* InTi3N2 (space group P63/mmc), (10-10) surface: the study of adsorption in HSE06+D4 (starting from r2SCAN's structures) ΔE_ads of O (HSE06-D4) -1.79 eV